DFT results

DFT (r2SCAN) gives La(SO4)Cl (space group P21/c) an average on-site force constant of La of 156 N/m, an average on-site force constant of S of 1228 N/m, an average on-site force constant of Cl of 67 N/m and an average on-site force constant of O of 356 N/m.
r2SCAN+rVV10 predicts that Al₂AuAgTe₄ (space group I4̄) has an average on-site force constant of Ag of 55 N/m, an average on-site force constant of Au of 46 N/m, an average on-site force constant of Al of 133 N/m and an average on-site force constant of Te of 126 N/m.
r2SCAN+rVV10 predicts that SnP2Se3S3 (space group R3) has an average on-site force constant of Sn of 145 N/m, an average on-site force constant of P of 325 N/m, an average on-site force constant of Se of 127 N/m and an average on-site force constant of S of 144 N/m.
DFT (r2SCAN) gives Zn₄OS₃ (space group P4̄3m) an average on-site force constant of Zn of 119 N/m, an average on-site force constant of O of 148 N/m and an average on-site force constant of S of 165 N/m.